Calculated properties

DFT (LDA) predicts that hexagonal ScHfN in P-6m2 has a volume of the unit cell of 87.82 Å³, a number of formula units Z of 2 and a volume per atom of 14.64 Å³.
DFT (r2SCAN) predicts that orthorhombic Cr₃CoB₂ in Fmm2 has a volume of the unit cell of 216.5 Å³ and a number of formula units Z of 4.
DFT-PBEsol predicts that rhombohedral K₂ScTlF₆ in R3 has a volume of the unit cell (hexagonal axes) of 1075 Å³, a number of formula units Z of 6 and a volume per atom of 17.92 Å³.
DFT-PBE predicts that orthorhombic scandium diboride in Cmmm has a volume of the unit cell (Z = 2) of 60.41 Å³.
DFT-PBEsol gives orthorhombic GaAlSb₂ in Ima2 a volume of the unit cell of 926.5 Å³, a number of formula units Z of 8 and a volume per atom of 28.95 Å³.
PET-OMAD-S (machine-learned potential) predicts that orthorhombic Ta₂NbSi₆ in C222 has a volume of the unit cell (Z = 2) of 258.0 Å³ and a volume per atom of 14.33 Å³.
r2SCAN+D4 predicts that Zr(HF)(HNO3)15(XeF2)12(NO3)Xe3F7 in Cm has a volume of the unit cell (256 atoms) of 3773 Å³.
r2SCAN+SOC predicts that tetragonal Cu₂TlBSe₄ in I-4 has a volume of the unit cell (Z = 2) of 336.2 Å³ and a volume per atom of 21.01 Å³.
DFT-PBEsol predicts that trigonal LiMgTi₂N in P3m1 has a volume of the unit cell of 77.35 Å³, a number of atoms in the cell of 5 and a volume per atom of 15.47 Å³.
r2SCAN+rVV10 gives Y4CdTe3 in Pm-3m a volume of the unit cell (Z = 1) of 231.4 Å³.
DFT-PBEsol predicts that rhombohedral In₂NSb in R3m has a volume of the unit cell (hexagonal axes, 12 atoms) of 282.2 Å³.
DFT (r2SCAN) gives orthorhombic MgPb₂S₂Se in Immm a volume of the unit cell of 294.8 Å³, a number of atoms in the cell of 12 and a volume per atom of 24.57 Å³.
DFT (LDA) predicts that tetragonal Cs₂MgCl₄ in I4/mmm has a volume of the unit cell (14 atoms) of 405.8 Å³.
r2SCAN+rVV10 predicts that NiAuSn in I4/mmm has a volume of the unit cell of 204.1 Å³ and a number of formula units Z of 4.
r2SCAN+U predicts that tetragonal ferrous orthosilicate in I-42d has a volume of the unit cell (28 atoms) of 329.0 Å³.
WC gives hexagonal ScHfSi in P6₃/mmc a volume of the unit cell (Z = 2) of 108.8 Å³.